Within r2SCAN, Y₂PtTe (space group R3̄m, #166) is found to have a volume of the conventional unit cell (hexagonal axes) of 325.3 Å³ and a number of atoms in the cell of 12.
KO₄I (space group I4₁/a, #88) was studied in PBE, where its conventional cell volume equals 446.1 Å³ and its number of formula units Z equals 4.
Within HSE06, PbLuO₂Cl (space group P2₁/m, #11) is found to have a volume of the unit cell of 195.5 Å³, a number of atoms in the cell of 10 and a volume per atom of 19.55 Å³.
Within PBE, CeTiO₄ (space group I4₁/amd, #141) is found to have a conventional cell volume of 343.7 Å³, a number of atoms in the cell of 24 and a volume per atom of 14.32 Å³.